Simulation summary

Compound & Symmetry & Method & Remark & Result \\
\hline
tetragonal NaTlMgF6 & #102 & r2SCAN & - & Na-site Vzz 0.57 ×10²¹ V/m²; η of the EFG at Na 0.74; Na quadrupolar coupling magnitude 1.44 MHz; highest ν_NQR(Na) 0.784 MHz; Tl-site Vzz 9.50 ×10²¹ V/m²; η of the EFG at Tl 0.66 \\
RbPbMoO5 & C2/c & r2SCAN & - & intensity reflection coefficient at 450 nm 13 %; intensity reflection coefficient at 550 nm 9 %; intensity reflection coefficient at 633 nm 35 %; intensity reflection coefficient at 650 nm 37 % \\
orthorhombic ordered Cd0.5Zn0.5O & #33 & PBEsol & doubtful: the gap is so narrow that the bands may be crossed or inverted & calculated lowest direct bandgap 0.033 eV \\
triclinic Li3Mg5Ti14Si2O32 & #1 & r²SCAN+U & - & volumetric mass density 3.81 g/cm³; energy above the lowest-energy combination of other phases 46 meV/atom \\
Ba4Au3Sn & Pmm2 & r2SCAN & - & electron occupation of the 5p subshell per barium atom 6.0; centre of gravity of the occupied Ba 5p states with respect to the Fermi energy -14.22 eV; electron occupation of the 5d subshell per gold atom 9.8; centre of gravity of the occupied Au 5d states with respect to the Fermi energy -4.52 eV; electron occupation of the 5s subshell per tin atom 1.7; centre of gravity of the occupied Sn 5s states with respect to the Fermi energy -6.78 eV \\
ScZrMo2C3 & Cm & r2SCAN & - & intensity reflection coefficient at 450 nm 46 %; intensity reflection coefficient at 550 nm 49 %; intensity reflection coefficient at 633 nm 51 %; intensity reflection coefficient at 650 nm 51 % \\
I-42d AgGaTe2(103) on Fm-3m BaO(100) & - & r²SCAN+rVV10 & - & separation work 0.493 J m-2; closest atomic contact across the interface 2.11 Å; interface dipole Δ 1.74 eV \\
rhombohedral Ca2Rh3Si & #166 & r2SCAN & - & real relative permittivity (n² − k²) at 633 nm -2.5; dielectric loss factor ε″ at 633 nm wavelength 25 \\